When electrons in Na3BiO(OH)4·2H2O (P-1) is calculated with r²SCAN+SOC, the Seebeck coefficient at 300 K (doping 1e+18 per cm³) is -635 μV/K, the Seebeck coefficient at 300 K (doping 1e+19 per cm³) is -436 μV/K, the Seebeck coefficient at 300 K (doping 1e+20 per cm³) is -239 μV/K and the Seebeck coefficient at 300 K (doping 1e+21 per cm³) is -57 μV/K. We ran HSE06+SOC on electrons in InTa(PO4)2 (C2/m) and found that its Seebeck coefficient at 300 K (doping 1e+18 per cm³) is -604 μV/K, its Seebeck coefficient at 300 K (doping 1e+19 per cm³) is -407 μV/K, its Seebeck coefficient at 300 K (doping 1e+20 per cm³) is -223 μV/K and its Seebeck coefficient at 300 K (doping 1e+21 per cm³) is -84 μV/K. When holes in Cs$_2$NaVO$_4$ (P2$_1$/m, #11) is calculated with HSE06+SOC (remark: The holes are so heavy that they may hop rather than move in bands, which the calculation assumes), the Seebeck coefficient at 300 K (doping 1e+18 per cm³) is 807 μV/K, the Seebeck coefficient at 300 K (doping 1e+19 per cm³) is 609 μV/K, the Seebeck coefficient at 300 K (doping 1e+20 per cm³) is 411 μV/K and the Seebeck coefficient at 300 K (doping 1e+21 per cm³) is 219 μV/K. We ran r²SCAN+SOC on holes in Mg(IO3)2 (P21) (remark: The holes are so heavy that they may hop rather than move in bands, which the calculation assumes) and found that its Seebeck coefficient at 300 K (doping 1e+18 per cm³) is 729 μV/K, its Seebeck coefficient at 300 K (doping 1e+19 per cm³) is 530 μV/K, its Seebeck coefficient at 300 K (doping 1e+20 per cm³) is 334 μV/K and its Seebeck coefficient at 300 K (doping 1e+21 per cm³) is 155 μV/K. When electrons in Ca$_2$HfZrO$_6$ (P2$_1$/c, #14) is calculated with r²SCAN+SOC, the Seebeck coefficient at 300 K (doping 1e+18 per cm³) is -497 μV/K, the Seebeck coefficient at 300 K (doping 1e+19 per cm³) is -303 μV/K, the Seebeck coefficient at 300 K (doping 1e+20 per cm³) is -145 μV/K and the Seebeck coefficient at 300 K (doping 1e+21 per cm³) is -75 μV/K. We ran HSE06+SOC on electrons in ferroelectric LiNbO3 (R3c) and found that its Seebeck coefficient at 300 K (doping 1e+18 per cm³) is -721 μV/K, its Seebeck coefficient at 300 K (doping 1e+19 per cm³) is -523 μV/K, its Seebeck coefficient at 300 K (doping 1e+20 per cm³) is -329 μV/K and its Seebeck coefficient at 300 K (doping 1e+21 per cm³) is -161 μV/K. We ran HSE06+SOC on holes in Ag2PbO2 (C2/c) and found that its Seebeck coefficient at 300 K (doping 1e+18 per cm³) is 632 μV/K, its Seebeck coefficient at 300 K (doping 1e+19 per cm³) is 434 μV/K, its Seebeck coefficient at 300 K (doping 1e+20 per cm³) is 240 μV/K and its Seebeck coefficient at 300 K (doping 1e+21 per cm³) is 72 μV/K. When holes in BaTiTeO$_6$ (P312, #149) is calculated with r²SCAN+SOC, the Seebeck coefficient at 300 K (doping 1e+18 per cm³) is 694 μV/K, the Seebeck coefficient at 300 K (doping 1e+19 per cm³) is 496 μV/K, the Seebeck coefficient at 300 K (doping 1e+20 per cm³) is 306 μV/K and the Seebeck coefficient at 300 K (doping 1e+21 per cm³) is 144 μV/K. We ran r²SCAN+SOC on electrons in Ba$_2$PdHfO$_6$ (Fm$\bar{3}$m, #225) and found that its Seebeck coefficient at 300 K (doping 1e+18 per cm³) is -651 μV/K, its Seebeck coefficient at 300 K (doping 1e+19 per cm³) is -453 μV/K, its Seebeck coefficient at 300 K (doping 1e+20 per cm³) is -257 μV/K and its Seebeck coefficient at 300 K (doping 1e+21 per cm³) is -93 μV/K. When holes in La$_2$HfN$_2$S$_2$ (I4/mmm, #139) is calculated with HSE06+SOC, the Seebeck coefficient at 300 K (doping 1e+18 per cm³) is 441 μV/K, the Seebeck coefficient at 300 K (doping 1e+19 per cm³) is 250 μV/K, the Seebeck coefficient at 300 K (doping 1e+20 per cm³) is 91 μV/K and the Seebeck coefficient at 300 K (doping 1e+21 per cm³) is 28 μV/K. We ran r²SCAN+SOC on electrons in DyMgIn (P$\bar{6}$2m, #189) (remark: The undoped crystal's own electrons and holes change the coefficient by 10 μV/K or more up to 10²¹ per cm³ at 300 K, up to 10²¹ at 600 K and up to 10²¹ at 900 K, and the second set's often at heavier doping and lower temperature too. Those values hang on the overlap, and on giving electrons and holes the same relaxation time. r2SCAN can close a real gap. In the DFT code and without spin-orbit coupling, HSE06 gives these bands no gap) and found that its Seebeck coefficient at 300 K (doping 1e+18 per cm³) is -15 μV/K, its Seebeck coefficient at 300 K (doping 1e+19 per cm³) is -15 μV/K, its Seebeck coefficient at 300 K (doping 1e+20 per cm³) is -15 μV/K and its Seebeck coefficient at 300 K (doping 1e+21 per cm³) is -16 μV/K.